Computed values

- Be2 Hg1 Te4 Zn1 (space group I-4, No. 82): r²SCAN+rVV10 volume of the unit cell 422.1 Å³, number of formula units Z 2
- S1 Te1 Zn2 (space group Pna21, No. 33): r²SCAN+rVV10 unit-cell volume 374.2 Å³, number of atoms in the cell 16, volume per atom 23.39 Å³
- Sb1 Te2 Ti5 (space group I4/mcm, No. 140): r2SCAN volume of the unit cell (32 atoms) 593.3 Å³
- titanium monoaluminide (TiAl) (space group Fd-3m, No. 227): HSE12 (remark: doubtful) volume of the conventional unit cell 262.1 Å³, number of formula units Z 8
- C1 Cr1 Hf1 N1 (space group P3m1, No. 156): MACE-MPA-0 (machine-learned potential) unit cell volume (Z = 1) 40.69 Å³
- Hg1 Mg3 Te4 (space group Amm2, No. 38): r²SCAN+D4 unit-cell volume 540.8 Å³, number of atoms in the cell 16
- Cd2 Hg1 S3 (space group Imm2, No. 44): LDA conventional cell volume (Z = 2) 294.2 Å³
- 1T-manganese ditelluride (space group P-3m1, No. 164): HSE06+D3 cell volume (Z = 1) 73.71 Å³
- Ag1 K1 O1 (space group I4/mmm, No. 139): r2SCAN conventional cell volume 527.0 Å³, number of formula units Z 8, volume per atom 21.96 Å³
- Au2 Ba1 Zn2 (space group I4/mmm, No. 139): PBEsol unit cell volume (10 atoms) 221.2 Å³
- LiCuFe2Te4 (space group I-42m): r²SCAN+rVV10 unit cell volume (16 atoms) 432.6 Å³
- PbCdTe2 (space group Cm): LDA unit cell volume (24 atoms) 708.5 Å³, volume per atom 29.52 Å³
- monoclinic CaGe2O5: PBEsol unit-cell volume (Z = 4) 365.6 Å³, volume per atom 11.43 Å³
- In1 Ti2 Zr2 (space group I4/mmm, No. 139): r2SCAN cell volume 205.0 Å³, number of formula units Z 2
- Sn2GeSi (space group Pmm2): PBE cell volume 115.1 Å³, number of atoms in the cell 4
- HfZrSnS6 (space group R3): rVV10 cell volume V (hexagonal axes) 631.3 Å³, number of atoms in the cell 27
- HfTi5N4 (space group C2/m): r²SCAN+rVV10 volume of the conventional unit cell 234.2 Å³, number of formula units Z 2, volume per atom 11.71 Å³
- A-type dipraseodymium trioxide: r²SCAN0 cell volume V (Z = 1) 79.05 Å³
- Pt3 S3 Se5 Ta1 (space group P3m1, No. 156): rVV10 unit cell volume (Z = 1) 257.6 Å³
- B2 Mo2 O9 (space group P21/c, No. 14): r2SCAN cell volume (26 atoms) 330.7 Å³
- ferrite (elemental iron): optB88-vdW unit-cell volume (2 atoms) 22.56 Å³
- Ir7 Sb1 (space group Fm-3m, No. 225): PBEsol unit cell volume (Z = 4) 469.2 Å³
- Ca1 In2 Te1 (space group I4/mmm, No. 139): PBEsol unit cell volume (Z = 2) 241.3 Å³, volume per atom 30.16 Å³
- Ni5 Ta1 (space group F-43m, No. 216): SevenNet-l3i5 (machine-learned potential) volume of the unit cell (24 atoms) 284.4 Å³, volume per atom 11.85 Å³
- Ag1 As1 Ni1 O5 (space group P-1, No. 2): r²SCAN+U unit cell volume (Z = 2) 192.2 Å³
- ZrTiO4 (space group P2/c): PBEsol volume of the conventional unit cell (12 atoms) 153.8 Å³
- B5 In1 Ir6 (space group C2/m, No. 12): r2SCAN cell volume V 302.6 Å³, number of atoms in the cell 24
- Lu2NO (space group R-3m): r2SCAN cell volume (hexagonal axes, Z = 3) 156.7 Å³
- Li2MgCoN2 (space group R3m): PET-OMat-S (machine-learned potential) (remark: not the ground state) unit cell volume (hexagonal axes, 18 atoms) 174.5 Å³
- C1 Mn4 (space group Pm-3m, No. 221): r2SCAN cell volume 61.03 Å³, number of atoms in the cell 5
- Al1 H6 La1 (space group R-3m, No. 166): PBE volume of the unit cell (hexagonal axes) 233.6 Å³, number of formula units Z 3
- fcc erbium dihydride: SevenNet-l3i5 (machine-learned potential) unit cell volume (Z = 4) 135.0 Å³